Simulation summary

tetragonal La2Ag3 (space group I4/mmm, no. 139) was studied in r²SCAN, where its unscreened free-carrier plasma energy ħω_p equals 3.77 eV, its lowest principal unscreened plasma frequency equals 3.27 eV, its first (lowest) plasmon energy equals 10.36 eV, its plasmonic quality factor −ε_1/ε_2 at 633 nm equals 0.29, its solar absorptance of an opaque sample equals 43 % and its visible light transmittance of a 10 nm film equals 32 %.
Within r²SCAN, monoclinic Ba4Ir3O10 (100) (space group P21/c, no. 14) (outermost layer O, subsurface Ba and IrO) is found to have a specific surface energy of 0.67 J/m2.